compound  space group  method  remark  result
Y2Cr4Al3C3  C2/c  r²SCAN  -  stiffness coefficient c44 102 GPa; stiffness coefficient c55 99.0 GPa; stiffness coefficient c66 116 GPa; stiffness coefficient c15 -0.3 GPa; stiffness coefficient c25 0.2 GPa; stiffness coefficient c35 -0.6 GPa
Sr2BiV3O11  P-1  r²SCAN  -  stiffness coefficient c44 25.8 GPa; stiffness coefficient c55 28.1 GPa; stiffness coefficient c66 23.1 GPa; stiffness coefficient c14 1.1 GPa; stiffness coefficient c15 -3.8 GPa; stiffness coefficient c16 -1.9 GPa
Ba2CaAs2  P21/c  r2SCAN+rVV10  -  stiffness coefficient c11 50.5 GPa; stiffness coefficient c12 28.6 GPa; stiffness coefficient c13 19.8 GPa; stiffness coefficient c22 43.5 GPa; stiffness coefficient c23 24.9 GPa; stiffness coefficient c33 60.5 GPa
WSe2  P-6m2  r2SCAN+rVV10  elastically unstable  stiffness coefficient c11 186 GPa; stiffness coefficient c12 36.9 GPa; stiffness coefficient c13 5.3 GPa; stiffness coefficient c33 35.5 GPa; stiffness coefficient c44 -7.5 GPa
ScRh2Ir  Cmmm  r²SCAN  -  stiffness coefficient c11 418 GPa; stiffness coefficient c12 195 GPa; stiffness coefficient c13 101 GPa; stiffness coefficient c22 344 GPa; stiffness coefficient c23 173 GPa; stiffness coefficient c33 366 GPa
Y5Si2B8  P4/mbm  r²SCAN  -  stiffness coefficient c11 320 GPa; stiffness coefficient c12 66.3 GPa; stiffness coefficient c13 50.9 GPa; stiffness coefficient c33 211 GPa; stiffness coefficient c44 96.8 GPa; stiffness coefficient c66 113 GPa
Mg3Au4In7  C2/m  r²SCAN  -  stiffness coefficient c46 -4.0 GPa
GaZr5S8  C2/m  r²SCAN  -  stiffness coefficient c44 28.3 GPa; stiffness coefficient c55 27.1 GPa; stiffness coefficient c66 34.3 GPa; stiffness coefficient c15 1.5 GPa; stiffness coefficient c25 1.8 GPa; stiffness coefficient c35 8.3 GPa
HfTe3  Cmcm  r2SCAN+rVV10  elastically unstable  stiffness coefficient c11 128 GPa; stiffness coefficient c12 9.1 GPa; stiffness coefficient c13 16.8 GPa; stiffness coefficient c22 44.3 GPa; stiffness coefficient c23 15.1 GPa; stiffness coefficient c33 88.4 GPa
C9H12O5  P-1  r2SCAN+rVV10  -  stiffness coefficient c44 4.8 GPa; stiffness coefficient c55 6.7 GPa; stiffness coefficient c66 9.7 GPa; stiffness coefficient c14 0.0 GPa; stiffness coefficient c15 1.1 GPa; stiffness coefficient c16 0.5 GPa
La4N2Se2S  C2/m  r²SCAN  -  stiffness coefficient c46 -3.1 GPa
LaSiP  Cmcm  r²SCAN  -  stiffness coefficient c44 43.5 GPa; stiffness coefficient c55 55.3 GPa; stiffness coefficient c66 32.3 GPa
La3Co7C2  R-3m  r²SCAN  -  stiffness coefficient c11 225 GPa; stiffness coefficient c12 83.2 GPa; stiffness coefficient c13 63.5 GPa; stiffness coefficient c33 230 GPa; stiffness coefficient c44 39.3 GPa; stiffness coefficient c14 2.3 GPa
Sc6RhGa5  Cmmm  r²SCAN  -  stiffness coefficient c44 61.9 GPa; stiffness coefficient c55 63.1 GPa; stiffness coefficient c66 15.9 GPa
Ba6RhPdAu2  R3  r²SCAN  -  stiffness coefficient c11 33.0 GPa; stiffness coefficient c12 18.2 GPa; stiffness coefficient c13 17.5 GPa; stiffness coefficient c33 33.8 GPa; stiffness coefficient c44 11.0 GPa; stiffness coefficient c14 -0.6 GPa
Ca4PtO6  R-3c  r²SCAN  -  stiffness coefficient c11 170 GPa; stiffness coefficient c12 88.3 GPa; stiffness coefficient c13 79.8 GPa; stiffness coefficient c33 258 GPa; stiffness coefficient c44 72.3 GPa; stiffness coefficient c14 15.7 GPa
Zr2Co2Sn  P4/mbm  r²SCAN  -  stiffness coefficient c11 224 GPa; stiffness coefficient c12 84.7 GPa; stiffness coefficient c13 95.3 GPa; stiffness coefficient c33 189 GPa; stiffness coefficient c44 86.3 GPa; stiffness coefficient c66 75.9 GPa
K2S2O7  C2/c  r²SCAN  -  stiffness coefficient c44 11.7 GPa; stiffness coefficient c55 11.4 GPa; stiffness coefficient c66 9.0 GPa; stiffness coefficient c15 -8.1 GPa; stiffness coefficient c25 -6.6 GPa; stiffness coefficient c35 0.0 GPa
K2Pt(CN)4I2  P21/c  r²SCAN  -  stiffness coefficient c46 -0.9 GPa
La6Sb2PSe3  C2/m  r2SCAN+rVV10  -  stiffness coefficient c44 70.7 GPa; stiffness coefficient c55 30.5 GPa; stiffness coefficient c66 26.7 GPa; stiffness coefficient c15 20.0 GPa; stiffness coefficient c25 -10.2 GPa; stiffness coefficient c35 -7.6 GPa
NbVCr  Imma  r²SCAN  -  stiffness coefficient c44 95.2 GPa; stiffness coefficient c55 74.4 GPa; stiffness coefficient c66 79.7 GPa
NbSnBi  Fddd  r²SCAN  -  stiffness coefficient c11 178 GPa; stiffness coefficient c12 51.8 GPa; stiffness coefficient c13 57.0 GPa; stiffness coefficient c22 182 GPa; stiffness coefficient c23 67.6 GPa; stiffness coefficient c33 200 GPa
MgMn6O12  Cc  r2SCAN+U  -  stiffness coefficient c11 175 GPa; stiffness coefficient c12 74.3 GPa; stiffness coefficient c13 78.2 GPa; stiffness coefficient c22 409 GPa; stiffness coefficient c23 88.5 GPa; stiffness coefficient c33 226 GPa
Sr2Ca2Ni3C5  C2/m  r²SCAN  -  stiffness coefficient c44 29.5 GPa; stiffness coefficient c55 71.3 GPa; stiffness coefficient c66 15.1 GPa; stiffness coefficient c15 -15.4 GPa; stiffness coefficient c25 -0.5 GPa; stiffness coefficient c35 -14.4 GPa